First-principles data

Q: What does PBE+D3 give for SnGeSb4Te8 [Cm]?
A: The volume of the conventional unit cell is 905.6 Å³ and the number of formula units Z is 2.

Task: estimate the r2SCAN+U result for LaCoF7 [P21/c].
Answer: conventional cell volume 513.7 Å³ and number of formula units Z 4

Task: estimate the DFT-r2SCAN result for CoNa2KO4 [I-42m].
Answer: unit-cell volume (16 atoms) 232.6 Å³ and volume per atom 14.54 Å³

Q: What does r2SCAN+rVV10 give for CsBaP3 [C2/m]?
A: The cell volume V is 634.4 Å³ and the number of formula units Z is 4.

Q: What does SevenNet-0 (machine-learned potential) give for Al6Cu3Ru [P3m1]?
A: The cell volume V (Z = 1) is 151.6 Å³.

Task: estimate the DFT-r2SCAN result for ZnMgO2 [P3m1].
Answer: conventional cell volume 47.24 Å³ and number of formula units Z 1

Task: estimate the r2SCAN+U result for CoGeRuO6 [P-31c].
Answer: cell volume V (18 atoms) 183.6 Å³ and volume per atom 10.20 Å³

Task: estimate the DFT-PBE result for ilmenite-type silver bismuthate.
Answer: unit cell volume (hexagonal axes) 460.8 Å³ and number of atoms in the cell 30